compound	symmetry	system	theory	result
Ru3Al2Si3	P-1	Si vacancy, site 2i at 0.27 0.03 0.52	r2SCAN with HSE06 band edges	transition level above valence band (-3/-4) 0.03 eV; transition level below conduction band (-3/-4) 0.57 eV
Cd2ZnBeTe4	I-4	-	DFT-PBEsol	volume 29 Å³/atom